First-principles data

1. AgCuGaAlS4 (P2221, orthorhombic), (011) facet: r2SCAN+rVV10 γ_surf 0.6 J/m^2
2. Gd11LuAl20O48 (F222), (001) surface: DFT-r2SCAN (remark: may be polar) γ_surf 2.1 J/m^2
3. TlHgAsS3 (Cmce, orthorhombic), (111) facet, top layer S (out of TlS), then Hg, S, As (out of AsS), S (out of AsS), As (out of AsS), S, Hg, S (out of AsS), Tl, Tl (out of TlS) and S: r2SCAN+rVV10 γ_surf 0.5 J/m^2
4. AgCdGaTe3 (Cc, monoclinic), (13-3) facet: r2SCAN+rVV10 γ_surf 0.4 J/m^2
5. FeSi-type RhSn, (100) facet, top layer RhSn, then Sn: DFT-r2SCAN γ_surf 1.1 J/m^2
6. BaMg2OsH8 (P42/mmc, tetragonal), (101) facet, top layer half a layer of H, then H: DFT-r2SCAN γ_surf 0.9 J/m^2
7. AgCu2SbS4 (I-4, tetragonal), (213) facet: r2SCAN+rVV10 γ_surf 0.5 J/m^2
8. PrTaO4 (praseodymium orthotantalate) (P21/c, monoclinic), (100) facet: DFT-r2SCAN γ_surf 1.0 J/m^2
9. Tl2UO6 (P321, trigonal), (11-20) facet: DFT-r2SCAN γ_surf 0.7 J/m^2
10. BaBeH4 (Pnma, orthorhombic), (210) facet: DFT-r2SCAN γ_surf 0.4 J/m^2
11. TaRuCoZn (F-43m, cubic), (110) facet, d_slab = 16.9 Å: SevenNet-0 (machine-learned potential) γ_surf 1.7 J/m^2
12. Li5Nb6O18 (P1, triclinic), (2-10) facet: DFT-r2SCAN γ_surf 0.8 J/m^2
13. UO3 (uranium trioxide) (Pnma, orthorhombic), (101) facet: DFT-r2SCAN γ_surf 0.6 J/m^2
14. Li2Ag8Pb5Mg5S20 (I-4), (100) surface: r2SCAN+rVV10 γ_surf 0.6 J/m^2
15. RuNbO4 (I41md, tetragonal), (110) facet: DFT-r2SCAN γ_surf 1.4 J/m^2
16. CaAg2Ge2 (I4/mmm, tetragonal), (103) facet: DFT-r2SCAN γ_surf 0.9 J/m^2